First-principles data

Crystal & Symmetry & Functional & Result \\
\hline
Rb4GaCl5 & I4 & r²SCAN+rVV10 & unit cell volume 665.0 Å³; number of atoms in the cell 20 \\
palladium aluminum titanium oxide PdAl16Ti7O40 & Pmm2 & HSE06 & unit cell volume 649.0 Å³; number of atoms in the cell 64 \\
rock salt CaSe & - & PBEsol & conventional cell volume 201.5 Å³; number of atoms in the cell 8; volume per atom 25.19 Å³ \\
tin silicide SnSi3 & P-3m1 & GFN1-xTB (tight binding) & cell volume 193.0 Å³; number of formula units Z 2 \\